BaZnGeSe4 (Ama2); r²SCAN; total spin moment: 0.00 μB per formula unit
Fe13Sn3 intermetallic (Pm-3m); PBEsol; total spin moment: 28.42 μB/formula unit
MnFe2Pt2Pd7 (Pmm2); PBEsol (remark: another spin order may be lower); net moment m per formula unit: 13.21 μB
La5Si3O (P63/mcm); r²SCAN; total magnetic moment per formula unit: 0.00 μB
gadolinium orthoaluminate perovskite (Pnma); BLYP (remark: in its own antiferromagnetic order); total magnetic moment: 0.00 μB per formula unit
Ba2YGaTe5 (barium yttrium gallium telluride) (Cmc2_1); r²SCAN; net moment per formula unit: 0.00 μB
MgVRh4Ga2 (P4/mmm); PBEsol (remark: other calculations of this phase find no net moment); net moment per formula unit: 0.70 μB
YBi2O3Cl3 (P2_1/m); r2SCAN+D4; total magnetic moment: 0.00 μB/formula unit
Ta9S (P4/mmm); r2SCAN+D4; total magnetic moment: 0.00 μB/formula unit
Pu4As3P (Pm-3m); r²SCAN (remark: another spin order may be lower); net magnetic moment: 19.99 μB/formula unit
CsCrTa2O7 (cesium chromium tantalum oxide) (Pmc2_1); PBE+U (remark: another spin order may be lower); total magnetic moment: 3.00 μB/formula unit
zirconium mononitride (P6_3/mmc); r2SCAN+rVV10; net moment per formula unit: 0.00 μB
RbCrSnO4 (rubidium chromium tin oxide) (Pm); r2SCAN+U; net magnetic moment: 0.00 μB per formula unit
Ca2CoAg (P4/mmm); PBE (remark: doubtful: the run may have ended in a false, metastable or unconverged electronic or spin state); total spin moment: 0.00 μB/formula unit
tetragonal Ruddlesden–Popper La-4310; r2SCAN+U; total spin moment per formula unit: 4.00 μB
Ba3ScPu2O9 (barium scandium plutonium oxide) (P-3m1); r²SCAN; magnetic moment per formula unit: 0.00 μB
NbReS3Se (P3m1); vdW-DF (remark: another spin order may be lower); total magnetic moment: 0.73 μB per formula unit
NbVSn (I4mm); r²SCAN; total magnetic moment per formula unit: 0.25 μB
VFeAs2 (vanadium iron arsenide) (Pmn2_1); r²SCAN; net moment m per formula unit: 3.05 μB
YFe2Ge2 (yttrium iron germanide) (I4/mmm); TM; total spin moment: 1.61 μB per formula unit
K2MnCl4 (Cmce); r2SCAN+U+rVV10; total spin moment: 0.00 μB/formula unit
K2MnNiO3 (potassium manganese nickel oxide) (P2_12_12_1); PBE+U (remark: another spin order may be lower); magnetic moment: 7.0 μB/formula unit
lanthanum titanium trioxide (P3m1); r²SCAN (remark: another spin order may be lower); magnetic moment: 1.0 μB/formula unit
HfU3N4 (Pm-3m); HSE06 (remark: another spin order may be lower); total magnetic moment: 3.69 μB per formula unit